DFT results

Task: estimate the r2SCAN result for SnMo$_4$S$_8$ (F$\bar{4}$3m, no. 216).
Answer: unit cell volume (Z = 4) 979.7 Å³

Q: What does PBEsol give for α-MnSO$_4$?
A: The unit cell volume is 287.8 Å³, the number of atoms in the cell is 24 and the volume per atom is 11.99 Å³.

Task: estimate the MACE-MPA-0 (machine-learned potential) result for HfZrO$_4$ (Pmmn, no. 59).
Answer: unit cell volume (12 atoms) 138.3 Å³

Task: estimate the PET-OMat-S (machine-learned potential) result for ZrSc5C3 (Cm).
Answer: unit cell volume (18 atoms) 318.0 Å³

Task: estimate the PBEsol result for Ti2MoAl (P4/mmm).
Answer: unit cell volume (Z = 1) 62.69 Å³ and volume per atom 15.67 Å³

Q: What does r²SCAN+D4 give for GaSCl (P3c1)?
A: The unit cell volume (Z = 14) is 1020 Å³.

Task: estimate the SevenNet-l3i5 (machine-learned potential) result for Ta$_5$VCoSb (Pmm2, no. 25).
Answer: unit cell volume (8 atoms) 137.0 Å³ and volume per atom 17.13 Å³

Q: What does SevenNet-0 (machine-learned potential) give for KSrTi2O6 (P4/mmm)?
A: The unit cell volume is 123.4 Å³ and the number of atoms in the cell is 10.

Task: estimate the r2SCAN result for BaYBO$_4$ (P2$_1$/m, no. 11).
Answer: unit cell volume (Z = 2) 179.8 Å³ and volume per atom 12.84 Å³

Q: What does SG4 give for YAg$_5$Al$_2$ (I4/mmm, no. 139)?
A: The unit cell volume (Z = 2) is 284.0 Å³ and the volume per atom is 17.75 Å³.

Task: estimate the MACE-MPA-0 (machine-learned potential) result for Bi$_2$GeO$_5$ (Cmc2$_1$, no. 36).
Answer: unit cell volume (Z = 4) 487.8 Å³

Task: estimate the r2SCAN result for LiNiPt2Sn2 (Cmmm).
Answer: unit cell volume (12 atoms) 223.4 Å³

Q: What does r²SCAN+U give for LaMnTeO$_6$ (C2/c, no. 15)?
A: The unit cell volume is 490.0 Å³ and the number of atoms in the cell is 36.

Task: estimate the PBEsol result for FePdNi6 (P-6m2).
Answer: unit cell volume 88.84 Å³ and number of atoms in the cell 8

Task: estimate the vdW-DF-cx result for GeTe2 (P-3m1).
Answer: unit cell volume (3 atoms) 81.24 Å³ and volume per atom 27.08 Å³

Task: estimate the r²SCAN+rVV10 result for Mg$_3$W$_4$Se$_4$S$_4$Cl$_6$ (P3, no. 143).
Answer: unit cell volume 457.0 Å³ and number of atoms in the cell 21

Task: estimate the PBEsol result for MoFe$_2$Al (Fm$\bar{3}$m, no. 225).
Answer: unit cell volume 194.4 Å³ and number of atoms in the cell 16

Q: What does PBEsol give for FeCo$_2$Rh (I$\bar{4}$m2, no. 119)?
A: The unit cell volume (Z = 2) is 91.90 Å³ and the volume per atom is 11.49 Å³.

Task: estimate the r²SCAN+U result for Ba$_2$Sr$_2$HgMn$_2$O$_9$ (P321, no. 150).
Answer: unit cell volume (48 atoms) 694.6 Å³

Task: estimate the PBEsol result for W$_2$CoAg (Pmm2, no. 25).
Answer: unit cell volume (4 atoms) 57.29 Å³ and volume per atom 14.32 Å³

Q: What does r²SCAN+rVV10 give for Zn$_4$GeTe$_5$ (P3m1, no. 156)?
A: The unit cell volume (10 atoms) is 280.6 Å³.

Task: estimate the PBEsol result for Zr$_7$NbNi$_8$BAs$_7$ (Pm, no. 6).
Answer: unit cell volume 347.5 Å³ and number of formula units Z 1

Q: What does AM05 give for Ga$_5$SbAs$_4$ (I$\bar{4}$m2, no. 119)?
A: The unit cell volume (20 atoms) is 478.7 Å³.

Q: What does r2SCAN give for AlPaBr$_4$Cl$_4$ (I$\bar{4}$, no. 82)?
A: The unit cell volume (Z = 2) is 649.0 Å³.

Task: estimate the r2SCAN result for NdTaO$_4$ (P2$_1$/c, no. 14).
Answer: unit cell volume 166.6 Å³ and number of atoms in the cell 12

Q: What does r2SCAN give for Ti$_2$SiN (P6$_3$/mmc, no. 194)?
A: The unit cell volume is 97.84 Å³, the number of formula units Z is 2 and the volume per atom is 12.23 Å³.

Q: What does r2SCAN give for TaMo$_6$ (R$\bar{3}$m, no. 166)?
A: The unit cell volume (hexagonal axes, 21 atoms) is 334.3 Å³ and the volume per atom is 15.92 Å³.

Q: What does r2SCAN give for Sn$_4$GeSiO$_8$ (P3m1, no. 156)?
A: The unit cell volume (14 atoms) is 226.5 Å³.

Q: What does r²SCAN+D4 give for Mo$_7$S$_{13}$ (Pmn2$_1$, no. 31)?
A: The unit cell volume (40 atoms) is 733.6 Å³.

Task: estimate the PBEsol result for Nb$_2$MnCu$_9$ (P4/mmm, no. 123) (remark: not the ground state).
Answer: unit cell volume (Z = 1) 155.5 Å³

Task: estimate the PET-MAD-S 1.6 (machine-learned potential) result for BiSbTe$_3$ (Cc, no. 9).
Answer: unit cell volume 708.5 Å³ and number of atoms in the cell 20

Task: estimate the r2SCAN result for Y2LuAlO (P4/mmm).
Answer: unit cell volume (5 atoms) 102.4 Å³ and volume per atom 20.49 Å³